Formula & Space group & System & Method & Remark & Result & observed \\
\hline
(100) BaCoF4 surface & Cc, No. 9 & top layer BaCoF4, then BaCoF4, from the bulk band edges & r²SCAN+U & - & surface electron affinity (EA) 1.3 eV & - \\
KZn2(BO3)Cl2 & R32, No. 155 & Al(Zn) center, at the allowed chemical potentials that minimize its formation energy & r²SCAN with HSE06 band edges & further charges may be stable & formation energy in the +1 charge state with the Fermi level at the valence band maximum -2.41 eV; formation energy in the 0 charge state with the Fermi level at the valence band maximum 2.51 eV; formation energy in the -1 charge state with the Fermi level at the valence band maximum 8.18 eV & - \\
SrCuP & P63/mmc & electrons & r²SCAN with spin–orbit coupling & The undoped crystal's own electrons and holes change the coefficient by 10 μV/K or more up to 10²⁰ per cm³ at 300 K, up to 10²⁰ at 600 K and up to 10²¹ at 900 K, and the second set's often at heavier doping and lower temperature too. Those values, of which some even have their sign reversed, hang on the overlap, and on giving electrons and holes the same relaxation time. r2SCAN can close a real gap. HSE06 gives these bands a gap of 0.35 eV & Seebeck coefficient at 600 K and a carrier concentration of 1e+18 cm⁻³ 13 μV/K; Seebeck coefficient at 600 K and a carrier concentration of 1e+20 cm⁻³ -34 μV/K; Seebeck coefficient at 600 K and a carrier concentration of 1e+21 cm⁻³ -83 μV/K & - \\
(10-11) Sr3EuRhO6 surface & R-3c, No. 167 & top layer Sr, then O, from the bulk band edges & r2SCAN meta-GGA & - & surface IP 3.1 eV & - \\
Ti4C3N & R-3m, No. 166 & - & r2SCAN meta-GGA & - & energy below which phonons contribute half of the electrical resistivity at 77 K 26 meV & - \\
ScHfNi2 & Amm2 & - & r2SCAN meta-GGA & - & volume per atom 16 Å³/atom & - \\
La6MnSn2S14 & P3, No. 143 & - & HSE06 hybrid DFT & - & calculated smallest valence-to-conduction band separation at the same k-point 2.81 eV; calculated E_gap with SO coupling 2.70 eV & - \\
HOF & P212121 & at 3 GPa & r²SCAN+D3(BJ) & without LO-TO splitting & ω_max(Γ) 3383 cm-1 & - \\
C12H24MgO2 & P-1, No. 2 & free carriers (electrons) & r²SCAN with spin–orbit coupling & - & Seebeck coefficient at 900 K and a carrier concentration of 1e+18 cm⁻³ -757 μV/K; Seebeck coefficient at 900 K and a carrier concentration of 1e+19 cm⁻³ -558 μV/K; Seebeck coefficient at 900 K and a carrier concentration of 1e+20 cm⁻³ -360 μV/K; Seebeck coefficient at 900 K and a carrier concentration of 1e+21 cm⁻³ -160 μV/K & - \\
BiCuO(AsO4) & P-1, No. 2 & - & r2SCAN meta-GGA & - & bulk modulus 47 GPa & - \\
ScZrRh6 & P4/mmm, No. 123 & - & HSE06 hybrid DFT & - & N(E) within ~0.2 eV of EF 0.631 states/eV per atom & - \\
MgCdTe2 & R3m, No. 160 & holes & r²SCAN with spin–orbit coupling & - & (S²σ/τ)_max at room temperature subject to abs(S) ≥ 100 μV/K 6.7 ×10¹⁰ W/(m K² s) & - \\
CaPdCuAs2 & I-4m2, No. 119 & - & r2SCAN meta-GGA & - & lightness (L*) 73; CIELAB a* 2; color parameter b* 3; C*ab 3 & - \\
Fe2VS3 & P21/m & - & r²SCAN+rVV10 & - & me* 7.10 m_e & - \\
VPd5P & P4/mmm, No. 123 & - & r2SCAN meta-GGA & - & ratio of absorption cross-section to particle volume for a small sphere suspended in water at wavelengths of 400 to 700 nm 12 μm²/μm³; ratio of absorption cross-section to particle volume for a small sphere suspended in water at wavelengths of 700 to 1350 nm 3.5 μm²/μm³ & - \\
scheelite-type strontium chromate(VI) & - & - & GW (G0W0 from r²SCAN) & - & calculated bandgap 4.8 eV & SrCrO4 (P21/c): band gap = 2.44 eV \\
Al2SbBi & I-42d & - & HSE06 hybrid DFT & - & a-axis length 6.259 Å; unit-cell parameter c 12.51 Å; volumetric mass density 5.213 g/cm³; mean distance to the closest neighbouring atom 2.694 Å; shortest interatomic contact 2.678 Å & - \\
KCrS2 (potassium chromium disulfide) & P-3m1, No. 164 & (10-10) surface, slab thickness = 9.3 Å & PBEsol+DMFT & - & max. long-lived d moment (PM state) 3.126 Bohr magnetons; instantaneous d-shell moment (maximum over sites) 3.338 Bohr magnetons & - \\
PdRuF5 & P-1, No. 2 & - & r2SCAN meta-GGA & - & net magnetization 0.4 μB per atom & - \\
Zr2Ni2Pd & P4/mbm, No. 127 & - & r2SCAN meta-GGA & - & main component Vzz of the EFG tensor at Zr -2.31 ×10²¹ V/m²; Zr-site field-gradient asymmetry parameter 0.71; Zr quadrupolar coupling magnitude 9.83 MHz; Zr NQR frequency ν_NQR (highest line) 2.73 MHz; main component Vzz of the EFG tensor at Ni 7.83 ×10²¹ V/m²; Ni-site field-gradient asymmetry parameter 0.16 & - \\
wurtzite beryllium monoxide & P63mc, No. 186 & F(O)-F(O) pair & PBE0 & - & transition level ε(0/2+) measured from the VBM 7.12 eV; transition level ε(2−/0) measured from the VBM 8.61 eV & - \\
half-Heusler ZrIrAs & F-43m & - & a learned potential, quasi-harmonic to first order, on a structure that the potential relaxed and DFT didn't & - & coefficient of linear thermal expansion parallel to c at room temperature (machine learning force field) 6.2 ppm/°C & - \\
CdZnO2 & P3m1, No. 156 & at T = 300 K & r2SCAN meta-GGA & - & phonon frequency below which 50% of the heat is carried for a grain size of 100 nm 74 cm-1; phonon frequency below which 90% of the heat is carried for a grain size of 100 nm 163 cm-1 & - \\
ZrNiCu & I4mm & - & r2SCAN meta-GGA & - & spectral reflectance R(λ) at 450 nm 47 %; spectral reflectance R(λ) at 550 nm 51 %; spectral reflectance R(λ) at 633 nm 51 %; spectral reflectance R(λ) at 650 nm 49 % & - \\
SrZnO2 (strontium zincate) & P3121, No. 152 & holes & r²SCAN with spin–orbit coupling & - & Seebeck coefficient at 600 K and a carrier concentration of 1e+18 cm⁻³ 823 μV/K; Seebeck coefficient at 600 K and a carrier concentration of 1e+19 cm⁻³ 625 μV/K; Seebeck coefficient at 600 K and a carrier concentration of 1e+20 cm⁻³ 427 μV/K; Seebeck coefficient at 600 K and a carrier concentration of 1e+21 cm⁻³ 234 μV/K & - \\
ScHf2Ir4Zn & R-3m, No. 166 & - & r2SCAN meta-GGA & - & Hf quadrupolar coupling magnitude 128 MHz; Hf NQR frequency ν_NQR (highest line) 27.4 MHz; main component Vzz of the EFG tensor at Zn 0.16 ×10²¹ V/m²; Zn-site field-gradient asymmetry parameter 0.00; Zn quadrupolar coupling magnitude 0.463 MHz; Zn NQR frequency ν_NQR (highest line) 0.139 MHz & - \\
Sr(IO3)2·H2O & C2/c, No. 15 & free carriers (electrons) & HSE06 with spin–orbit coupling & - & Seebeck coefficient at 600 K and a carrier concentration of 1e+18 cm⁻³ -678 μV/K; Seebeck coefficient at 600 K and a carrier concentration of 1e+19 cm⁻³ -480 μV/K; Seebeck coefficient at 600 K and a carrier concentration of 1e+20 cm⁻³ -286 μV/K; Seebeck coefficient at 600 K and a carrier concentration of 1e+21 cm⁻³ -109 μV/K & - \\
Ti3PtC2 & P63/mmc, No. 194 & - & r2SCAN meta-GGA & - & D(EF) with spin-orbit interaction 0.55 per eV per atom; atomisation energy per atom including spin-orbit effects 6.67 eV/atom & - \\
AgSnO(PO4) & C2/c & - & r²SCAN with HSE06 band edges & only lower bounds & p-type pinning level above the valence band edge -0.06 eV; EC − EF at the n-type dopability limit 1.32 eV & - \\
chalcopyrite lithium gallium ditelluride & - & - & r²SCAN and r²SCAN+rVV10 & signs depend on the cell's orientation & ionic part of the EO coefficient r63 -0.10 pm/V; ionic part of the EO coefficient r41 -0.13 pm/V & - \\
CoSb2O6 (cobalt(II) antimonate) & P-31m, No. 162 & - & r²SCAN+U & - & O 2p orbital occupancy per atom 5.1; band center ε_2p − E_VBM of occupied O states -2.80 eV & - \\
RhIr4 & R-3m, No. 166 & - & r2SCAN meta-GGA & metallic, and in good metals electrons carry most of the heat & B/G 1.61; longitudinal speed of sound 5.66 km s⁻¹; shear wave velocity 3.30 km s⁻¹; average sound velocity 3.66 km s⁻¹; Debye characteristic temperature 451 K; amorphous limit of the lattice thermal conductivity 1.2 W/m-K & - \\